ZnPtO2 (P-4m2), (100) surface / DFT (r2SCAN) / specific surface energy: 1.3 J/m^2